DFT results

[DFT (r2SCAN)] Lu2Si2O7 (space group P2_1/c): electron Frohlich coupling = 2.11, electron polaron binding = 148 meV, electron polaron mass = 0.71 m_e, mean longitudinal polar phonon = 68 meV
[DFT (r2SCAN)] Ba3Zr2TiO9 (space group P-3m1): electron Frohlich coupling = 2.43, electron polaron binding = 192 meV, electron polaron mass = 1.4 m_e, hole Frohlich coupling = 3.55, hole polaron binding = 285 meV, hole polaron mass = 4.4 m_e
[DFT (r2SCAN)] CaSO4 (space group P6222): electron Frohlich coupling = 3.31, electron polaron binding = 202 meV, electron polaron mass = 1.3 m_e, hole Frohlich coupling = 8.14, mean longitudinal polar phonon = 58 meV
[DFT (r2SCAN)] Ag5(PO4)Se (space group P4/nmm): electron Frohlich coupling = 1.20, electron polaron binding = 29 meV, electron polaron mass = 0.35 m_e, hole Frohlich coupling = 2.13, hole polaron binding = 52 meV, hole polaron mass = 1.1 m_e
[DFT (r2SCAN)] Zn2OSe (space group I-42d): electron Frohlich coupling = 0.474, electron polaron binding = 23 meV, electron polaron mass = 0.15 m_e, mean longitudinal polar phonon = 47 meV
[DFT (r2SCAN)] SrYCuSe3 (space group Cmcm): electron Frohlich coupling = 1.69, electron polaron binding = 41 meV, electron polaron mass = 0.89 m_e, hole Frohlich coupling = 1.73, hole polaron binding = 42 meV, hole polaron mass = 0.92 m_e
[r2SCAN+rVV10 and r2SCAN] SnGe2F6 (space group C2/c): electron Frohlich coupling = 5.67, hole Frohlich coupling = 7.69, mean longitudinal polar phonon = 35 meV